Computed values

CoAu₄Mg₃ in No. 139 by LDA (VWN) (remark: another spin order may be lower) => magnetic moment per formula unit 1.57 μB